First-principles data

K2BiNpO6 (Fm-3m)
functional: r²SCAN
highest O NQR frequency: 1.11 MHz